[DFT (PBEsol)] AlPdSr₂ in R3m: conventional cell volume (hexagonal axes) = 397.2 Å³, number of formula units Z = 3
[PET-OMat-S (machine-learned potential)] CrMo₃ in P4/mmm: conventional cell volume = 59.15 Å³, number of atoms in the cell = 4
[DFT (r2SCAN)] AlCo₃Fe₂ in Cmmm: conventional cell volume = 137.2 Å³, number of atoms in the cell = 12
[DFT (PBE)] LiNiSn₄ in I4/mcm: conventional cell volume (Z = 4) = 511.2 Å³
[PET-OMat-S (machine-learned potential)] Li₂NbO₆Sb in R3: conventional cell volume (hexagonal axes) = 352.0 Å³, number of atoms in the cell = 30
[DFT (PBE)] PbBi2Te4 in I-4m2: conventional cell volume (14 atoms) = 521.2 Å³
[PET-OMAD-S (machine-learned potential)] Ca₂S₂SeSn in C2: conventional cell volume (24 atoms) = 574.6 Å³
[PET-OMat-S (machine-learned potential)] Ge₂NiPt in P2₁/m: conventional cell volume (8 atoms) = 122.7 Å³